formula, symmetry, method, remark, result
Co5Pt, Cmmm, r2SCAN meta-GGA, -, net magnetic moment 9.92 μB per formula unit
MnCoPtGa, F-43m, GGA-PBEsol, -, net magnetic moment 5.00 μB per formula unit
RhFeO3, Pnma, r2SCAN meta-GGA, -, net moment per formula unit 0.00 μB
TiTaN, P3m1, r2SCAN+rVV10, -, net moment per formula unit 0.00 μB
MnZnGe, P4/nmm, r2SCAN-L, not the ground state, total magnetic moment 2.41 μB per formula unit
MgZr2O5, Pnma, r2SCAN+rVV10, -, total magnetic moment 0.00 μB/formula unit
Ba4Ni3F14, P-62m, r2SCAN meta-GGA, another spin order may be lower, M_tot 2.00 μB per formula unit
YCo2P2, P4/nmm, OFR2, -, magnetic moment 0.58 μB/formula unit
ScHfAsS2, R-3m, r2SCAN+D4, -, total spin moment 0.00 μB/formula unit
BaCuPH, P4/nmm, r2SCAN+rVV10, -, total spin moment 0.00 μB/formula unit
Tb2MgNi6Al9, P6/mmm, r2SCAN meta-GGA, 4f moments left out, M_tot per f.u. 0.00 μB
Co45Pt15N8, P-3m1, r2SCAN meta-GGA, -, magnetic moment 90.80 μB per formula unit